- Cs3Cu2O4 (space group Cmcm): r²SCAN Curie Weiss temperature -7.8 K
- Ta2MnRu5B2 (space group P4/mbm): r²SCAN states at Fermi level with spin-orbit coupling 0.35 per eV per atom, cohesive energy with spin-orbit coupling 6.63 eV/atom
- ZnGa4 (space group P4/mmm): r²SCAN calculated band gap 0.00 eV
- TiNb6In (space group Pm-3): SevenNet-0 (machine-learned potential) (remark: without LO-TO splitting) highest zone-center phonon frequency 198 cm-1
- AgSb4Se7 (space group P-3m1): r²SCAN+rVV10 volume 25.8 Å³/atom
- SrMgCu10 (space group Pmmm): r²SCAN unscreened plasma energy of free electrons 5.52 eV, least unscreened plasma energy over polarisations 4.80 eV, lowest plasmon 7.77 eV, plasmonic quality −ε1/ε2 at 633 nm 1.1, sunlight absorbed by an opaque piece 27 %, daylight through a 10 nm film 36 %
- PdAgO2 (space group Pmna): HSE06 (remark: doubtful: a missing or small moment may come from starting with too little spin, or none) density of states within about 0.2 eV of the Fermi level 0.302 states/eV per atom
- CuInTiSe2S (space group Cmcm): r²SCAN sunlight absorbed by an opaque piece 56 %, daylight through a 10 nm film 37 %, width of hyperbolic range 0.00 eV, mean interband ε2 from 800 to 2500 nm 16
- wurtzite AlN (space group P63mc), vacancy of Al next to a vacancy of N: HSE06 (remark: shallow levels aren't counted) highest stable charge 3 e, lowest stable charge -2 e
- Mg2ZnN2 (space group I4/mmm), Al substitutional on Mg: r²SCAN with HSE06 band edges (remark: further charges may be stable) transition level below conduction band (+1/0) 0.04 eV
- SrLaPSe (space group R3m): PBEsol elastic Debye temperature 291.6 K
- calcium/diamond(001): r²SCAN with HSE06 band edges (remark: this method failed its lab check) electron barrier 4.02 eV, hole barrier 1.27 eV
- PbZrO4 (space group I4_1md): r²SCAN (remark: without LO-TO splitting) highest zone-center phonon frequency 730 cm-1
- Cmcm silver copper sulfide (010)/P4/nmm bismuth oxybromide (001) stack: r²SCAN+rVV10 work of separation 0.324 J/m², shortest distance across 3.50 Å, interface dipole -0.264 eV
- 3R-TaSe2 (space group R3m), In substituting for Ta, 14.3% In: r²SCAN+D3(BJ) density of states within about 0.4 eV of the Fermi level 0.485 states/eV per atom
- Mg2CdS2Se (space group Cmc2_1), Be substitutional on Mg, 1 in 12: HSE06 calculated widest gap near the Fermi level 3.351 eV, calculated gap between filled and empty levels 3.351 eV
- BaPdScSe3 (space group P2_1/m): r²SCAN+rVV10 quadrupole coupling size (Sc) 5.40 MHz, highest NQR line (Sc) 1.06 MHz
- Pnma SrCaSi(100)/I4_1/amd zirconium silicate (110) stack: r²SCAN+rVV10 work of separation 0.755 J/m², shortest distance across 2.34 Å, interface dipole -1.71 eV
- FeNi3Pd (space group P-1): r²SCAN+SOC spin magnetisation 1.09 T
- NASICON-type TlTi2(PO4)3: r²SCAN mean on site force constant (Tl) 36 N/m, mean on site force constant (Ti) 368 N/m, mean on site force constant (P) 962 N/m, mean on site force constant (O) 342 N/m
- NaAgZn4Sc2O8 (space group R-3m): PBEsol bulk modulus 129 GPa
- Ga2Al2AsN3 (space group P3m1): LAK density of states within about 0.2 eV of the Fermi level 0.137 states/eV per atom
- Ba3Al2As4(0 0 1) surface (space group Pnma), outermost layer As, subsurface 2 Al, from the bulk band edges: r²SCAN+rVV10 surface electron affinity 3.48 eV
- Tl2NbOF5 (space group I4mm): r²SCAN+rVV10 energy above hull 42 meV/atom, cohesive energy 4.79 eV/atom, density 6.40 g/cm³, formation energy with spin-orbit coupling -2.659 eV/atom
- C6H8Br4Hg2N2 (space group P-1): r²SCAN+D3(BJ) calculated band gap 2.79 eV
- Fm-3m ThSe(100) on R-3m Al4C3(0001): r²SCAN+rVV10 (remark: this method failed a lab check: work of separation) work of separation 0.837 J/m²
- Zr2NbRu5Si2 (space group P4/mbm): r²SCAN field gradient Vzz (Zr) -3.36 ×10²¹ V/m², field gradient's asymmetry (Zr) 1, quadrupole coupling size (Zr) 14.3 MHz, highest NQR line (Zr) 3.78 MHz, field gradient Vzz (Nb) -0.32 ×10²¹ V/m², field gradient's asymmetry (Nb) 0.00
- amorphous Y2O3, S on O's site, mean over sites: HSE06 (remark: this method missed its lab check; a learned potential made the glass; only 1 of 5 sites gave a value) vertical level above valence band (charge -1 to 0) 3.62 eV, vertical level below conduction band (charge -1 to 0) 1.53 eV
- YZrO3 (space group C2): r²SCAN volume 13.8 Å³/atom
- Ba2YPt4Sn3 (space group P-4m2), 119Sn Mössbauer parameters: r²SCAN mean isomer shift against CaSnO3 or SnO2 1.71 mm/s
- LiAg3Cl4 (space group I-42m), S substitutional on Cl, 6.25% S: PBEsol (remark: doubtful) net spin moment of the cell 0.333 μB, largest spin moment on one atom 0.087 μB
- Na2TlIrCl8 (space group P2/m): HSE06 calculated band gap 1.81 eV